Computed values

Calculations on orthorhombic Sr2CoPdIn4 (Amm2) with r²SCAN yield a PDOS(EF) of strontium 4d orbitals per eV per atom of Sr of 0.34, a PDOS(EF) of cobalt 3d orbitals per eV per atom of Co of 0.69, a PDOS(EF) of palladium 4d orbitals per eV per atom of Pd of 0.12, a PDOS(EF) of indium 5s orbitals per eV per atom of In of 0.056 and a PDOS(EF) of indium 5p orbitals per eV per atom of In of 0.38. With r2SCAN+U, we obtain for rhombohedral In2Nb6VCl18 (R-3) a lattice vibrational free energy at 50 K of 34 meV/atom, a lattice vibrational free energy at 100 K of 30 meV/atom, a lattice vibrational free energy at 200 K of 10 meV/atom, a lattice vibrational free energy at 298 K of -19 meV/atom, a lattice vibrational free energy at 600 K of -152 meV/atom and a lattice vibrational free energy at 1000 K of -388 meV/atom. With r2SCAN+rVV10 with HSE06 band edges, we obtain for P4/mbm Ta3B2(110) on Pnma NdGaO3(100) (remark: this method failed a lab check: a barrier's change between two metals on one substrate; 4f levels left out) a Schottky barrier Φn of 2.02 eV and a Schottky barrier Φp of 3.66 eV. With r2SCAN+U, we obtain for tetragonal Ba2FeO4 (I4/mmm) a number of 5p electrons per barium atom in filled states of 5.8, a normalized first moment of the occupied Ba 5p projected density of states about EF of -11.21 eV, a number of 3d electrons per iron atom in filled states of 5.7, a normalized first moment of the occupied Fe 3d projected density of states about EF of -6.13 eV, a number of 2p electrons per oxygen atom in filled states of 5.2 and a normalized first moment of the occupied O 2p projected density of states about EF of -2.40 eV. With GAM, we obtain for triclinic tantalum diphosphide (P-1) an average volume per atom of 15 Å³/atom. Calculations on monoclinic Y6BS5 (C2/m) with r²SCAN yield a (ρλ)_max (worst transport axis) of 19.1 ×10⁻¹⁶ Ω m². With r2SCAN+rVV10, we obtain for monoclinic C14H10O4 (P2/c) a mn* at 36° to the bc-plane normal of 0.84 m_e, a conduction-band effective mass along b of 1.8 m_e and an effective electron mass at 22° to the [10−1] direction of 2.2 m_e. Calculations on cubic PbUF6 (Fm-3m) with r2SCAN+U yield a magnetisation μ0M of 0.12 T. Calculations on Cd incorporated on the Ge sublattice in zinc blende GeSi (F-43m) (in the growth that favours it most) with r2SCAN with HSE06 band edges yield a formation energy with the Fermi level at midgap of 2.24 eV. With PBEsol+D3(BJ), we obtain for La4N2S3 (C2/c) (-3% uniaxial strain along [010]) a calculated Eg of 1.7 eV. With r²SCAN, we obtain for rhombohedral Li3Sc5Se8 (R-3m) a crystallographic density Dx of 4.49 g/cm^3, a signed distance to the hull of all other phases (positive above) of -5 meV/atom, a cohesive energy of 4.66 eV per atom and a DOS(EF) of 0.30 per eV per atom. Calculations on monoclinic NaNd2OsO6 (P21/c) with r2SCAN and HSE06 yield a wavenumber of the highest-lying longitudinal polar phonon of 689 cm-1. Calculations on a Zr3Cu4Si2/4H-SiC(0001) stack with r2SCAN with HSE06 band edges (remark: this method failed its lab check) yield a Schottky barrier Φn of 0.67 eV and a Schottky barrier Φp of 2.46 eV. Calculations on monoclinic iron(II) molybdate (C2/m) (start: HSE06) with G0W0@HSE06 yield an Eg (G0W0/HSE06) of 1.68 eV, a minimum spin-conserving direct band gap (HSE06+G0W0) of 1.70 eV, an exchange splitting of the conduction band minimum from G0W0 on top of HSE06 of 0.00 eV and a splitting between majority- and minority-spin valence band edges in HSE06-based G0W0 of 0.00 eV. Calculations on rhombohedral HfSH2 (R3m) (on the lattice of HfSeH2) with PET-OMAD-S (machine-learned potential) yield a lowest zone-center optical phonon frequency (negative if imaginary) of 246.7 cm-1. With r²SCAN, we obtain for monoclinic La2Y3Si4 (P21/c) a mean-field ordering temperature of 67 K, a paramagnetic Curie temperature θp of 66 K and a magnon bandwidth of 215 meV. With r²SCAN, we obtain for hexagonal HfZnAl (P63/mmc) a heat of formation of -0.4 eV per atom. Calculations on HfTaMoO6 (P-31c) with r2SCAN+U and HSE06 yield an electronic contribution to the dielectric constant of 4.94, a phonon contribution to the static permittivity of 16.8, an index of refraction of 2.22, a double refraction of 0.149, a reflectance in the transparent region below the gap of 0.144 and an αel of 14.7 Å³ per formula unit. Calculations on tetragonal Sr2Ag4BiSb3 (P-4m2) with r2SCAN+rVV10 yield a C_abs/V of a small sphere in water (400–700 nm) of 12 μm²/μm³ and a C_abs/V of a small sphere in water (700–1350 nm) of 11 μm²/μm³. Calculations on orthorhombic Na4P3 (Cmcm) with r²SCAN yield a bulk modulus of 30 GPa. Calculations on MoS2 on WTe2 with r2SCAN+rVV10 with HSE06 band edges yield a conduction band discontinuity ΔEc (positive if higher in MoS2) of -0.519 eV. With r2SCAN+rVV10, we obtain for orthorhombic AgNbO(SeO3)2 (100) (Cmcm) (terminated by Se over O) a surface energy per unit area of 0.3 J m⁻². Calculations on orthorhombic KDyMo2O8 (Pbcn) with r²SCAN yield a minimum Mo–O interatomic distance of 1.72 Å, a minimum Dy–O interatomic distance of 2.29 Å and a minimum K–O interatomic distance of 2.71 Å. Calculations on tetragonal Ac2Au3Al4Sn (P-4m2) with r²SCAN yield a density of states at the Fermi level with spin-orbit coupling of 0.37 per eV per atom. With r²SCAN, we obtain for YbCu4Al8 (I4/mmm) (remark: metallic, and in good metals electrons carry most of the heat) a bulk/shear modulus ratio of 1.47, a vl of 6.19 km s⁻¹, a S-wave velocity VS of 3.70 km s⁻¹, a vm of 4.09 km s⁻¹, a Debye temperature of 495 K and a minimum lattice thermal conductivity κ_min of 1.2 W m-1 K-1. With r2SCAN+U, we obtain for trigonal K3NaFe2O8 (P-3m1) an E(VB) − E(VB−1) in the spin channel of the valence-band maximum of 0.00 eV. With r²SCAN, we obtain for hexagonal zinc oxide (P63mc) an electron effective mass mn* (density of states) of 0.19 m_e, an effective density of states in the conduction band at 300 K of 2.1e+18 cm^-3, a gap to the next-higher conduction band of 2.22 eV, a valence-band hole effective mass of 2.0 m_e, a m*_DOS,h of 3.1 m_e and a valence band effective density of states Nv at 300 K of 1.4e+20 cm^-3. As measured, ZnO (wurtzite, P63mc) has a hole mass of 0.59 m_e. With r²SCAN, we obtain for CuCoAlSe4 (P4122) a Cu RMS displacement per axis at 0 K of 0.046 Å, a Co RMS displacement per axis at 0 K of 0.041 Å, an Al RMS displacement per axis at 0 K of 0.054 Å and a Se RMS displacement per axis at 0 K of 0.040 Å. Calculations on monoclinic V4Ni2Rh3 (C2/m) with r²SCAN yield a ħω_p of 2.88 eV, a root-mean-square Fermi velocity of 2.11 ×10⁵ m/s, a ρ·λ of 14.0 ×10⁻¹⁶ Ω m², a lowest free-carrier plasma energy of 2.23 eV, a Drude plasma energy (maximum over directions) of 3.54 eV and an electrical resistivity times electron mean free path (ρ·λ) for transport along the best axis of 9.12 ×10⁻¹⁶ Ω m². With r2SCAN+rVV10, we obtain for a-Si0.59Sr0.33Ca0.08OxNy (N/(N+O) = 0.49) (remark: a learned potential made the glass; this method failed its lab check; its conductivities tend to be low) an Allen-Feldman thermal conductivity at 100 K of 0.355 W m-1 K-1, an Allen-Feldman thermal conductivity at 150 K of 0.479 W m-1 K-1, an Allen-Feldman thermal conductivity at 200 K of 0.565 W m-1 K-1, an Allen-Feldman thermal conductivity at 250 K of 0.627 W m-1 K-1, an Allen-Feldman thermal conductivity at 400 K of 0.735 W m-1 K-1 and an Allen-Feldman thermal conductivity at 500 K of 0.772 W m-1 K-1. With r2SCAN+U, we obtain for monoclinic Ag2Ni3F8 (C2/m) a lattice vibrational free energy at 50 K of 46 meV/atom, a lattice vibrational free energy at 100 K of 43 meV/atom, a lattice vibrational free energy at 200 K of 28 meV/atom, a lattice vibrational free energy at 298 K of 5 meV/atom, a lattice vibrational free energy at 600 K of -107 meV/atom and a lattice vibrational free energy at 1000 K of -314 meV/atom. Calculations on orthorhombic K2MnTe2 (Ibam) with r2SCAN+rVV10 yield an EFG tensor eigenvalue Vzz for K of -0.61 ×10²¹ V/m², a K quadrupolar asymmetry parameter ηQ of 0.09, a magnitude of CQ(K) of 0.884 MHz, a highest nuclear quadrupole resonance frequency of potassium of 0.443 MHz, an EFG tensor eigenvalue Vzz for Mn of -0.78 ×10²¹ V/m² and a Mn quadrupolar asymmetry parameter ηQ of 0.44.